Calculated properties

With r2SCAN meta-GGA, we obtain for Mg2Cu4Ga3 [Cmce] an average volume of magnesium atoms by Bader partitioning of 6.4 Å^3, an average volume of copper atoms by Bader partitioning of 17.1 Å^3 and an average volume of gallium atoms by Bader partitioning of 17.8 Å^3. Calculations on Fr2H2Po [C2/c] with r²SCAN+rVV10 yield an average volume of francium atoms by Bader partitioning of 49.0 Å^3, an average volume of hydrogen atoms by Bader partitioning of 11.7 Å^3 and an average volume of polonium atoms by Bader partitioning of 68.8 Å^3. With r2SCAN meta-GGA, we obtain for Cu5Pd4Ti [P-1, triclinic] an average volume of titanium atoms by Bader partitioning of 9.3 Å^3, an average volume of palladium atoms by Bader partitioning of 16.2 Å^3 and an average volume of copper atoms by Bader partitioning of 11.7 Å^3. With r²SCAN+rVV10, we obtain for Ba7I2Cl12 [P-6, hexagonal] an average volume of barium atoms by Bader partitioning of 26.2 Å^3, an average volume of iodine atoms by Bader partitioning of 51.6 Å^3 and an average volume of chlorine atoms by Bader partitioning of 30.1 Å^3. With r2SCAN meta-GGA, we obtain for IrRu2La5 [I4/mcm, tetragonal] an average volume of lanthanum atoms by Bader partitioning of 24.4 Å^3, an average volume of ruthenium atoms by Bader partitioning of 25.3 Å^3 and an average volume of iridium atoms by Bader partitioning of 35.2 Å^3. With r2SCAN meta-GGA, we obtain for Pd5Nb [R32, rhombohedral] an average volume of niobium atoms by Bader partitioning of 12.9 Å^3 and an average volume of palladium atoms by Bader partitioning of 15.6 Å^3. With r2SCAN meta-GGA, we obtain for NbFeN [P4/nmm, tetragonal] an average volume of iron atoms by Bader partitioning of 12.0 Å^3, an average volume of niobium atoms by Bader partitioning of 11.3 Å^3 and an average volume of nitrogen atoms by Bader partitioning of 10.0 Å^3. Calculations on CoCa6N5 [P6_3/mcm, hexagonal] with r2SCAN meta-GGA yield an average volume of calcium atoms by Bader partitioning of 13.7 Å^3, an average volume of cobalt atoms by Bader partitioning of 17.4 Å^3 and an average volume of nitrogen atoms by Bader partitioning of 20.8 Å^3.